[Boltzmann equation in r2SCAN] Cu3Se2S in Cmcm, #63 (remark: without scattering by electrons; metallic, and in good metals electrons carry most of the heat; the lattice part leaves out scattering by electrons, so may be too high): ratio of the best direction's lattice thermal conductivity to the worst's at 300 K by the Boltzmann equation in r2SCAN = 2.90, lattice thermal conductivity in its worst direction at 300 K by the Boltzmann equation in r2SCAN = 1.10 W/(m K), mean lattice thermal conductivity at 300 K by the Boltzmann equation in r2SCAN = 2.41 W/(m K)
[r2SCAN with HSE06 band edges] Sr2CuO2Br in R-3m, #166, antisite O on the Br sublattice (remark: further charges may be stable): zero phonon line (electron capture at charge 0) = 3.00 eV, relaxation energy (electron capture at charge 0) = 0.69 eV, mean phonon energy (electron capture at charge 0) = 49 meV, classical barrier to nonradiative capture (electron capture at charge 0) = 1.95 eV, emission peak if radiative (electron capture at charge 0) = 2.32 eV, emission width at 300 K (electron capture at charge 0) = 0.50 eV
[B3LYP] wolframite-type GaTaO4 in P2/c, +1.2% biaxial strain in the (001) plane: lowest optical phonon at the zone centre (negative if imaginary) = 109.8 cm⁻¹
[PBEsol] CuAs3O8 in C2/m, #12: lowest optical phonon at the zone centre (negative if imaginary) = 17.17 cm⁻¹
[r2SCAN+U] Mg14CrVO16 in Pmmm, #47: energy above hull = 46 meV/atom, density = 3.84 g/cm³
[r2SCAN] Sc4AuAlC2 in P-6m2, #187: interband ε2 (0.5 eV) = 45, interband ε2 (0.75 eV) = 36, interband ε2 (1 eV) = 15, interband ε2 (1.25 eV) = 13, interband ε2 (1.5 eV) = 14, interband ε2 (2 eV) = 19
[HSE06 + SOC] Ca2Mg(PO4)2·2H2O in P-1, #2, free holes: Seebeck coefficient at 300 K (doping 1e+18 per cm³) = 650 μV/K, Seebeck coefficient at 300 K (doping 1e+19 per cm³) = 452 μV/K, Seebeck coefficient at 300 K (doping 1e+20 per cm³) = 259 μV/K, Seebeck coefficient at 300 K (doping 1e+21 per cm³) = 98 μV/K
[HSE06] P15H in P-1: theoretical least direct gap = 2.38 eV, theoretical band gap with spin-orbit coupling = 2.12 eV
[HSE12] SrPt2CuSi2, (10-10) film, about 11 Å thick (on the ordered crystal's own axes) (remark: doubtful): density of states within about 0.2 eV of the Fermi level = 0.252 states/eV per atom
[r2SCAN] CoNi2Pt6 in P-1, #2: field gradient Vzz (Co) = -3.77 ×10²¹ V/m², field gradient's asymmetry (Co) = 0.37, quadrupole coupling size (Co) = 38.3 MHz, highest NQR line (Co) = 8.08 MHz, field gradient Vzz (Ni) = 2.55 ×10²¹ V/m², field gradient's asymmetry (Ni) = 0.78
[HSE06] Cs2EuBr4 in I4/mmm, #139: theoretical least direct gap = 2.98 eV
[HSE06+D3] B2S2O9 in C2, #5, 3 GPa: theoretical band gap = 9.45 eV
[r2SCAN+rVV10 with HSE06 band edges] P4/nmm LaOF(101) on F-43m BeS(111)B, fit 2: valence offset (film less substrate) = -1.72 eV, conduction offset (film less substrate) = 0.592 eV
[r2SCAN] MgW2CN2 in R-3m, #166: density = 12.11 g/cm³, cohesive energy = 6.49 eV/atom, states at Fermi level = 0.046 per eV per atom
[r2SCAN] CaIr2Ga2 in I4/mmm, #139: shear modulus = 47.6 GPa, Young's modulus = 126 GPa, Poisson ratio = 0.32, density = 10.3 g/cm³, hydrostatic bulk modulus = 119 GPa, universal anisotropy index = 0.28
[r2SCAN+rVV10] CuMg3Cl8 in C2/m, #12: magnetic moment = 0.00 μB/atom
[HSE06 + SOC] orthorhombic AgInS2, free holes: Seebeck coefficient at 600 K (doping 1e+18 per cm³) = 670 μV/K, Seebeck coefficient at 600 K (doping 1e+19 per cm³) = 472 μV/K, Seebeck coefficient at 600 K (doping 1e+20 per cm³) = 283 μV/K, Seebeck coefficient at 600 K (doping 1e+21 per cm³) = 119 μV/K
[PBEsol] Mn2Bi3, (0001)-oriented film, ca. 9 Å thick: work function = 3.92 eV
[r2SCAN+rVV10] LaCuI in P-3m1, #164: absorption of a small sphere in water (400 to 700 nm) = 17 μm²/μm³, absorption of a small sphere in water (700 to 1350 nm) = 14 μm²/μm³
[r2SCAN] V5Se4S4 in C2/m, #12, (110) surface plane: adsorption energy of H by r2SCAN = -0.02 eV
[r2SCAN] Mg4Pt2PdAu in R-3m, #166, neutral Mg vacancy defect (14-fold site), supercell size: 32 atoms: density of states within about 0.4 eV of the Fermi level = 0.332 states/eV per atom
[r2SCAN] YNi4Ge in Cmmm, #65: density of states within about 0.2 eV of the Fermi level = 0.638 states/eV per atom
[AM05] LaPdAs in P-6m2, #187: theoretical band gap = 0.00 eV
[MS-B86bl] Hg4SrAs2 in R-3m (remark: doubtful: it includes the strain energy of another functional's geometry): formation energy = -0.22 eV/atom
[linear response in r2SCAN] BaPdIn6 in P4/mmm: electron-phonon coupling λ = 0.38
[r2SCAN] Ti3VC4 in Cmmm, #65: phonon energy below which half of the resistivity at 77 K lies = 22 meV
[PET-OMat-S (machine-learned potential)] MgLaNi2Si2 in P-3m1, #164: lowest optical phonon at the zone centre (negative if imaginary) = 90.26 cm⁻¹
[r2SCAN] MgFeRh2C in P4/mmm, #123: states at the Fermi level per eV per atom of its element (Fe 3d) = 1.74, states at the Fermi level per eV per atom of its element (Rh 4d) = 0.98, states at the Fermi level per eV per atom of its element (C 2p) = 0.19
[r2SCAN] Sr6CuGa in Amm2: magnetisation = 0.017 T, spin polarisation at Fermi level = 11 %
[HSE06] cubic spinel ZnGa2O4, native Ga interstitial: transition level above valence band (+3/+2) = 3.56 eV, transition level below conduction band (+3/+2) = 0.84 eV, transition level above valence band (+2/+1) = 3.83 eV, transition level below conduction band (+2/+1) = 0.57 eV
[r2SCAN+rVV10] Ba3SiO in Pnma, (010) surface, ending in half a plane of Ba over BaSi, from the bulk band edges: surface electron affinity = 1.80 eV
[HSE06] Pb4HgS5 in I4: electron effective mass = 0.22 m_e